DFT results

Task: estimate the DFT (r2SCAN) result for YMgPd6 (P4/mmm).
Answer: bare conduction-electron plasma energy Ep 4.54 eV, energy of the lowest plasmon mode 8.38 eV, solar-weighted absorptance of an optically thick sample 43 %, luminous transmittance of a 10 nm thick film 22 %, spectral width of the hyperbolic regime 0.00 eV and average interband contribution to Im(ε) in the 800–2500 nm range 26

Task: estimate the DFT (r2SCAN) result for Sc6TeSe3S2 (C2/m, #12).
Answer: bare conduction-electron plasma energy Ep 3.06 eV, minimum principal-axis bare plasma energy ħω_p,min 2.35 eV, energy of the lowest plasmon mode 18.45 eV, LSPR quality factor −ε′/ε″ (λ = 633 nm) 0.82, solar-weighted absorptance of an optically thick sample 46 % and luminous transmittance of a 10 nm thick film 66 %

Task: estimate the DFT (r2SCAN) result for Sc3Pt (Pnma, #62).
Answer: bare conduction-electron plasma energy Ep 1.89 eV, minimum principal-axis bare plasma energy ħω_p,min 1.67 eV, energy of the lowest plasmon mode 12.71 eV, LSPR quality factor −ε′/ε″ (λ = 633 nm) 0.08, solar-weighted absorptance of an optically thick sample 48 % and luminous transmittance of a 10 nm thick film 29 %

Task: estimate the DFT (r2SCAN) result for Zr4ZnC2S (P-6m2).
Answer: bare conduction-electron plasma energy Ep 3.29 eV, minimum principal-axis bare plasma energy ħω_p,min 1.72 eV, energy of the lowest plasmon mode 18.75 eV, solar-weighted absorptance of an optically thick sample 50 %, luminous transmittance of a 10 nm thick film 39 % and spectral width of the hyperbolic regime 0.00 eV

Q: What does DFT (r2SCAN) give for LaCuZn2Ga (Imm2, #44)?
A: The bare conduction-electron plasma energy Ep is 4.91 eV, the minimum principal-axis bare plasma energy ħω_p,min is 4.13 eV, the energy of the lowest plasmon mode is 12.88 eV, the LSPR quality factor −ε′/ε″ (λ = 633 nm) is 0.34, the solar-weighted absorptance of an optically thick sample is 36 % and the luminous transmittance of a 10 nm thick film is 28 %.

Q: What does DFT (r2SCAN) give for Ti4Co5Ga (P4/mmm, #123)?
A: The bare conduction-electron plasma energy Ep is 3.70 eV, the minimum principal-axis bare plasma energy ħω_p,min is 2.87 eV, the energy of the lowest plasmon mode is 16.12 eV, the solar-weighted absorptance of an optically thick sample is 48 %, the luminous transmittance of a 10 nm thick film is 19 % and the spectral width of the hyperbolic regime is 0.00 eV.

Q: What does DFT (r2SCAN) give for CaCu4As3 (P4/mmm)?
A: The bare conduction-electron plasma energy Ep is 3.88 eV, the energy of the lowest plasmon mode is 15.90 eV, the solar-weighted absorptance of an optically thick sample is 52 %, the luminous transmittance of a 10 nm thick film is 35 %, the spectral width of the hyperbolic regime is 0.00 eV and the average interband contribution to Im(ε) in the 800–2500 nm range is 18.

Task: estimate the DFT (r2SCAN) result for La3Cu2In3 (C2/m, #12).
Answer: bare conduction-electron plasma energy Ep 2.79 eV, minimum principal-axis bare plasma energy ħω_p,min 2.23 eV, energy of the lowest plasmon mode 11.71 eV, LSPR quality factor −ε′/ε″ (λ = 633 nm) 0.24, solar-weighted absorptance of an optically thick sample 41 % and luminous transmittance of a 10 nm thick film 26 %

Task: estimate the DFT (r2SCAN) result for W2Co3P (P6_3/mmc, #194).
Answer: bare conduction-electron plasma energy Ep 3.11 eV, minimum principal-axis bare plasma energy ħω_p,min 2.92 eV, solar-weighted absorptance of an optically thick sample 40 %, luminous transmittance of a 10 nm thick film 17 %, spectral width of the hyperbolic regime 0.00 eV and average interband contribution to Im(ε) in the 800–2500 nm range 52

Q: What does DFT (r2SCAN) give for Au2CuAl (P4/mmm)?
A: The bare conduction-electron plasma energy Ep is 8.26 eV, the minimum principal-axis bare plasma energy ħω_p,min is 8.00 eV, the LSPR quality factor −ε′/ε″ (λ = 633 nm) is 0.77, the solar-weighted absorptance of an optically thick sample is 25 %, the luminous transmittance of a 10 nm thick film is 33 % and the spectral width of the hyperbolic regime is 0.00 eV.

Q: What does DFT (r2SCAN) give for MgZr2Zn6 (P6/mmm)?
A: The bare conduction-electron plasma energy Ep is 3.78 eV, the minimum principal-axis bare plasma energy ħω_p,min is 3.29 eV, the energy of the lowest plasmon mode is 14.84 eV, the LSPR quality factor −ε′/ε″ (λ = 633 nm) is 0.09, the solar-weighted absorptance of an optically thick sample is 41 % and the luminous transmittance of a 10 nm thick film is 25 %.

Q: What does DFT (r2SCAN) give for Y6MgZn5 (Immm)?
A: The bare conduction-electron plasma energy Ep is 3.16 eV, the minimum principal-axis bare plasma energy ħω_p,min is 3.02 eV, the energy of the lowest plasmon mode is 12.51 eV, the solar-weighted absorptance of an optically thick sample is 48 %, the luminous transmittance of a 10 nm thick film is 27 % and the spectral width of the hyperbolic regime is 0.00 eV.

Q: What does DFT (r2SCAN) give for PrFe4P12 (Im-3)?
A: The bare conduction-electron plasma energy Ep is 1.56 eV, the energy of the lowest plasmon mode is 19.89 eV, the solar-weighted absorptance of an optically thick sample is 57 %, the luminous transmittance of a 10 nm thick film is 23 % and the average interband contribution to Im(ε) in the 800–2500 nm range is 4.5.

Task: estimate the DFT (r2SCAN) result for Ca2Pt2Sn (Immm, #71).
Answer: bare conduction-electron plasma energy Ep 4.58 eV, minimum principal-axis bare plasma energy ħω_p,min 2.55 eV, energy of the lowest plasmon mode 11.53 eV, LSPR quality factor −ε′/ε″ (λ = 633 nm) 0.14, solar-weighted absorptance of an optically thick sample 43 % and luminous transmittance of a 10 nm thick film 44 %

Q: What does DFT (r2SCAN) give for Zr2IrGa8 (P4/mmm, #123)?
A: The bare conduction-electron plasma energy Ep is 5.35 eV, the minimum principal-axis bare plasma energy ħω_p,min is 3.94 eV, the energy of the lowest plasmon mode is 15.37 eV, the LSPR quality factor −ε′/ε″ (λ = 633 nm) is 0.06, the solar-weighted absorptance of an optically thick sample is 37 % and the luminous transmittance of a 10 nm thick film is 23 %.

Task: estimate the r2SCAN+U result for BiMn2PtO8 (Cmmm).
Answer: bare conduction-electron plasma energy Ep 2.03 eV, minimum principal-axis bare plasma energy ħω_p,min 1.53 eV, energy of the lowest plasmon mode 0.84 eV, extent of the optically clear region above the plasmon energy 0.00 eV, solar-weighted absorptance of an optically thick sample 72 % and luminous transmittance of a 10 nm thick film 64 %